Calculated properties

crystal & symmetry & functional & heat of formation [eV/atom] \\
\hline
TiBi$_{2}$ & Fddd & r2SCAN+D3(BJ)-ATM & -0.19 \\